First-principles data

Compound & Space group & Functional & Remark & Result \\
\hline
TiWP$_2$ & No. 44 & r²SCAN & - & crystallographic density D$_x$ 8.29 g cm⁻³; formation energy ΔE$_{cp}$ relative to the most competing phases -9 meV/atom; crystal binding energy relative to isolated atoms 5.74 eV/atom; DOS at the Fermi level 0.08 per eV per atom \\
Mg4GeSi & R-3m & r2SCAN+rVV10 & - & crystallographic density D$_x$ 2.59 g cm⁻³; formation energy ΔE$_{cp}$ relative to the most competing phases 0 meV/atom; crystal binding energy relative to isolated atoms 2.97 eV/atom \\
BaYCu$_2$Sn$_2$ & No. 164 & r²SCAN & - & crystallographic density D$_x$ 6.415 g cm⁻³; nearest-neighbor distance averaged over all atoms 2.894 angstrom; cell length a 4.620 angstrom; lattice parameter c 8.273 angstrom; mean Sn-site bond distance (CN = 3) 2.685 angstrom \\
amorphous silicon aluminum zirconium yttrium oxynitride (Al/(Si+Al+Zr+Y) = 0.13, Zr/(Si+Al+Zr+Y) = 0.09, Y/(Si+Al+Zr+Y) = 0.08, N/(N+O) = 0.38) & - & r2SCAN+rVV10 & a learned potential made the glass & mass density ρ$_m$ 3.30 g cm⁻³ \\
NH4TlGe2Cl6 & P21 & r2SCAN+rVV10 & - & crystallographic density D$_x$ 3.35 g cm⁻³; crystal binding energy relative to isolated atoms 3.22 eV/atom \\
BaHfTe$_3$ & No. 63 & r²SCAN & - & crystallographic density D$_x$ 6.85 g cm⁻³; formation energy ΔE$_{cp}$ relative to the most competing phases 44 meV/atom; crystal binding energy relative to isolated atoms 4.45 eV/atom; DOS at the Fermi level 0.01 per eV per atom \\
Cd$_4$S$_2$SeTe & No. 12 & r²SCAN & - & crystallographic density D$_x$ 6.527 g cm⁻³; nearest-neighbor distance averaged over all atoms 2.749 angstrom; cell length a 13.34 angstrom; lattice parameter b 3.993 angstrom; lattice parameter c 6.993 angstrom; β angle of the conventional unit cell 100.1 degrees \\
Hf$_3$BN$_2$ & No. 164 & r²SCAN & - & crystallographic density D$_x$ 12.80 g cm⁻³; formation energy ΔE$_{cp}$ relative to the most competing phases 70 meV/atom; crystal binding energy relative to isolated atoms 7.32 eV/atom; DOS at the Fermi level 0.19 per eV per atom \\
Fe$_2$Ni$_7$ & No. 162 & r²SCAN & - & crystallographic density D$_x$ 8.91 g cm⁻³; formation energy ΔE$_{cp}$ relative to the most competing phases 79 meV/atom; crystal binding energy relative to isolated atoms 4.69 eV/atom; DOS at the Fermi level 0.78 per eV per atom \\
amorphous Ga19Ge14Te67 & - & r2SCAN+rVV10 & a learned potential made the glass & mass density ρ$_m$ 5.39 g cm⁻³ \\
AgAlSi$_2$As$_4$ & No. 82 & r²SCAN & - & crystallographic density D$_x$ 4.58 g cm⁻³; formation energy ΔE$_{cp}$ relative to the most competing phases 52 meV/atom; crystal binding energy relative to isolated atoms 3.58 eV/atom \\
Ge$_3$MoN$_4$ & No. 30 & r²SCAN & - & crystallographic density D$_x$ 5.87 g cm⁻³; formation energy ΔE$_{cp}$ relative to the most competing phases 26 meV/atom; crystal binding energy relative to isolated atoms 4.79 eV/atom; DOS at the Fermi level 0.07 per eV per atom \\